Simulation summary

| Compound | Functional | Remark | Result |
|---|---|---|---|
| non-crystalline Si64N36 (2.281 g/cc) | r²SCAN+rVV10 | a learned potential made the glass | harmonic specific heat at 500 K 0.912 J/g·K; harmonic specific heat at 600 K 0.957 J/g·K |
| amorphous Si25Te50Se25 | r²SCAN+rVV10 | a learned potential made the glass | harmonic specific heat at 100 K 0.184 J/g·K; harmonic specific heat at 150 K 0.216 J/g·K; harmonic specific heat at 200 K 0.235 J/g·K; harmonic specific heat at 250 K 0.247 J/g·K; harmonic specific heat at 300 K 0.255 J/g·K; harmonic specific heat at 400 K 0.263 J/g·K |